MS-PBEl run on Nb2MoO8 [Cmm2], at 7.5 GPa finished: cell volume per atom = 13.6 A^3/atom
r2SCAN run on Mg2Rh3Te [P-3m1] finished: mean Bader atomic volume of magnesium = 5.2 Å^3, mean Bader atomic volume of rhodium = 21.2 Å^3, mean Bader atomic volume of tellurium = 19.3 Å^3
r2SCAN run on AgInGeS4 [I-4] finished: elastic stiffness constant C16 = 1.6 GPa
r2SCAN+U run on RaLaNiRuO6 [I-4] finished: size of the Ru NMR quadrupolar coupling CQ = 11.7 MHz, Ru NQR frequency ν_NQR (highest line) = 3.50 MHz